Ba2Mg6AgAl in R-3m by r2SCAN meta-GGA → elastic stiffness C11 55.5 GPa, elastic stiffness C12 20.0 GPa, elastic stiffness C13 21.6 GPa, elastic stiffness C33 50.8 GPa, elastic stiffness C44 27.5 GPa, elastic stiffness C14 -7.4 GPa
In(SeO<sub>3</sub>)F in #2 by r2SCAN meta-GGA → elastic stiffness C45 2.3 GPa, elastic stiffness C46 -2.0 GPa, elastic stiffness C56 2.3 GPa
Ca<sub>6</sub>Zn<sub>2</sub>O in #14 by r2SCAN meta-GGA → elastic stiffness C11 52.3 GPa, elastic stiffness C12 21.3 GPa, elastic stiffness C13 30.4 GPa, elastic stiffness C22 32.6 GPa, elastic stiffness C23 18.5 GPa, elastic stiffness C33 39.7 GPa
K<sub>2</sub>Na<sub>3</sub>AuO<sub>4</sub> in #12 by r2SCAN meta-GGA → elastic stiffness C44 16.2 GPa, elastic stiffness C55 35.7 GPa, elastic stiffness C66 6.4 GPa, elastic stiffness C15 -12.3 GPa, elastic stiffness C25 -2.4 GPa, elastic stiffness C35 15.2 GPa
Y<sub>4</sub>AuSeS<sub>2</sub> in #10 by r2SCAN meta-GGA → elastic stiffness C46 21.3 GPa
YAlSe3 in Pm by r²SCAN+rVV10 and r²SCAN → elastic stiffness C44 19.6 GPa, elastic stiffness C55 13.4 GPa, elastic stiffness C66 12.2 GPa, elastic stiffness C15 4.2 GPa, elastic stiffness C25 -0.1 GPa, elastic stiffness C35 4.4 GPa
MnFe<sub>3</sub>(PO<sub>4</sub>)<sub>4</sub> in #6 by r²SCAN+U → elastic stiffness C44 51.7 GPa, elastic stiffness C55 49.7 GPa, elastic stiffness C66 32.6 GPa, elastic stiffness C15 -1.1 GPa, elastic stiffness C25 -2.9 GPa, elastic stiffness C35 -0.3 GPa
Ni(IO3)2·2H2O in Pbca by r²SCAN+rVV10 → elastic stiffness C11 35.3 GPa, elastic stiffness C12 21.3 GPa, elastic stiffness C13 17.3 GPa, elastic stiffness C22 55.5 GPa, elastic stiffness C23 22.2 GPa, elastic stiffness C33 54.3 GPa
Sr<sub>2</sub>ZnGaN in #11 by r2SCAN meta-GGA → elastic stiffness C11 73.9 GPa, elastic stiffness C12 32.6 GPa, elastic stiffness C13 29.6 GPa, elastic stiffness C22 73.7 GPa, elastic stiffness C23 29.1 GPa, elastic stiffness C33 63.8 GPa
Sc<sub>3</sub>Co<sub>2</sub>In<sub>3</sub> in #71 by r2SCAN meta-GGA → elastic stiffness C11 162 GPa, elastic stiffness C12 38.6 GPa, elastic stiffness C13 64.0 GPa, elastic stiffness C22 153 GPa, elastic stiffness C23 51.0 GPa, elastic stiffness C33 118 GPa
BiAuO<sub>2</sub> in #11 by r2SCAN meta-GGA → elastic stiffness C44 24.3 GPa, elastic stiffness C55 21.8 GPa, elastic stiffness C66 18.8 GPa, elastic stiffness C15 18.8 GPa, elastic stiffness C25 -2.9 GPa, elastic stiffness C35 -7.9 GPa
Sc<sub>3</sub>CuGe<sub>3</sub> in #12 by r2SCAN meta-GGA → elastic stiffness C46 3.3 GPa
Zn5Ga4 in I4/mmm by r2SCAN meta-GGA (remark: elastically unstable) → elastic stiffness C11 50.4 GPa, elastic stiffness C12 75.8 GPa, elastic stiffness C13 53.2 GPa, elastic stiffness C33 151 GPa, elastic stiffness C44 -17.8 GPa, elastic stiffness C66 14.4 GPa
VCr<sub>3</sub>Ir<sub>4</sub> in #139 by r2SCAN meta-GGA → elastic stiffness C11 349 GPa, elastic stiffness C12 164 GPa, elastic stiffness C13 190 GPa, elastic stiffness C33 372 GPa, elastic stiffness C44 175 GPa, elastic stiffness C66 202 GPa
C12H12BiI3N2 in P-1 by r²SCAN+rVV10 → elastic stiffness C45 0.6 GPa, elastic stiffness C46 2.4 GPa, elastic stiffness C56 -0.8 GPa
TiNiRhPt in #47 by r2SCAN meta-GGA → elastic stiffness C44 171 GPa, elastic stiffness C55 151 GPa, elastic stiffness C66 152 GPa
CsC<sub>2</sub>N<sub>5</sub> in #15 by r2SCAN meta-GGA → elastic stiffness C11 27.4 GPa, elastic stiffness C12 9.7 GPa, elastic stiffness C13 8.5 GPa, elastic stiffness C22 49.3 GPa, elastic stiffness C23 7.2 GPa, elastic stiffness C33 18.2 GPa
SrAgGe2O6 in C2/c by r2SCAN meta-GGA → elastic stiffness C46 -12.8 GPa
Zr<sub>4</sub>CuZn in #123 by r2SCAN meta-GGA → elastic stiffness C11 167 GPa, elastic stiffness C12 68.8 GPa, elastic stiffness C13 92.9 GPa, elastic stiffness C33 133 GPa, elastic stiffness C44 66.5 GPa, elastic stiffness C66 33.6 GPa
Sc<sub>4</sub>Ir<sub>2</sub>PdGa in #166 by r2SCAN meta-GGA → elastic stiffness C11 212 GPa, elastic stiffness C12 108 GPa, elastic stiffness C13 95.4 GPa, elastic stiffness C33 221 GPa, elastic stiffness C44 41.6 GPa, elastic stiffness C14 -17.2 GPa
SrAl<sub>2</sub>SnS<sub>6</sub> in #15 by r²SCAN+rVV10 → elastic stiffness C46 9.3 GPa
TcCl<sub>4</sub> (technetium tetrachloride) in #61 by r²SCAN+rVV10 → elastic stiffness C44 6.0 GPa, elastic stiffness C55 14.5 GPa, elastic stiffness C66 9.3 GPa
HfNbSb in #62 by r2SCAN meta-GGA → elastic stiffness C11 238 GPa, elastic stiffness C12 131 GPa, elastic stiffness C13 87.7 GPa, elastic stiffness C22 189 GPa, elastic stiffness C23 104 GPa, elastic stiffness C33 266 GPa
tilasite (CaMg(AsO<sub>4</sub>)F) by r2SCAN meta-GGA (remark: elastically unstable) → elastic stiffness C44 22.9 GPa, elastic stiffness C55 59.5 GPa, elastic stiffness C66 31.2 GPa, elastic stiffness C15 25.3 GPa, elastic stiffness C25 -1.2 GPa, elastic stiffness C35 -7.7 GPa
Pd<sub>3</sub>PtS<sub>4</sub> in #84 by r2SCAN meta-GGA → elastic stiffness C16 -15.5 GPa
CaPt<sub>2</sub>GeSi in #129 by r2SCAN meta-GGA → elastic stiffness C11 178 GPa, elastic stiffness C12 80.1 GPa, elastic stiffness C13 120 GPa, elastic stiffness C33 183 GPa, elastic stiffness C44 48.7 GPa, elastic stiffness C66 9.9 GPa
Pd<sub>3</sub>Cu<sub>2</sub>Ga<sub>4</sub> in #12 by r2SCAN meta-GGA → elastic stiffness C11 186 GPa, elastic stiffness C12 139 GPa, elastic stiffness C13 95.9 GPa, elastic stiffness C22 142 GPa, elastic stiffness C23 126 GPa, elastic stiffness C33 215 GPa
kieserite (MgSO<sub>4</sub>·H<sub>2</sub>O) by r2SCAN meta-GGA → elastic stiffness C44 31.7 GPa, elastic stiffness C55 46.8 GPa, elastic stiffness C66 32.5 GPa, elastic stiffness C15 -29.7 GPa, elastic stiffness C25 -9.1 GPa, elastic stiffness C35 -8.0 GPa
YMnIrSi<sub>2</sub> in #119 by r2SCAN meta-GGA → elastic stiffness C11 255 GPa, elastic stiffness C12 93.1 GPa, elastic stiffness C13 95.6 GPa, elastic stiffness C33 261 GPa, elastic stiffness C44 101 GPa, elastic stiffness C66 95.9 GPa
InAsS<sub>4</sub> in #82 by r²SCAN+rVV10 → elastic stiffness C16 0.4 GPa
LaMg<sub>6</sub>In<sub>6</sub> in #71 by r2SCAN meta-GGA → elastic stiffness C44 28.6 GPa, elastic stiffness C55 25.4 GPa, elastic stiffness C66 27.3 GPa
Ba2Mn2O5 in Pbam by r²SCAN+U → elastic stiffness C44 82.3 GPa, elastic stiffness C55 84.9 GPa, elastic stiffness C66 71.0 GPa